Computed values

At the PBEsol+SOC level, UFeGa (P-62m) shows a magnetic moment of 0.28 μB/formula unit.

According to r2SCAN, CrPt$_{5}$As (P4/mmm, No. 123) has a magnetic moment of 3.45 μB/formula unit.